DFT results

At the r²SCAN level, BeSi$_{2}$S (No. 160) shows an ε$_{elec}$ from r2SCAN of 8.66.